Simulation summary

| Formula | Space group | Case | Method | Energy above the competing phase assemblage in the local-density approximation [meV atom⁻¹] |
|---|---|---|---|---|
| PdNi3S4 | P4_2/m | compare: mixture | LDA against the same mixture | 50 |
| Bi4Pt3Pr3 | I-43d | compare: mixture | LDA against the same mixture | 33 |
| K2Nb2Si3O12 | P213 | compare: mixture | LDA against the same mixture | 15 |
| CaNi3O6 | C2/m | compare: mixture | LDA against the same mixture | 15 |
| Ti2B2O | P-6m2 | compare: mixture | LDA against the same mixture | 67 |
| PbBeO4H4 | P2_1 | compare: mixture | LDA against the same mixture | 45 |
| BaAuO2Br | Ama2 | compare: mixture | LDA against the same mixture | 247 |
| PtLa2Ge6 | Amm2 | compare: mixture | LDA against the same mixture | 61 |
| Rh4As | Cmmm | compare: mixture | LDA against the same mixture | 201 |
| Sn2PbLi2 | Cmmm | compare: mixture | LDA against the same mixture | 39 |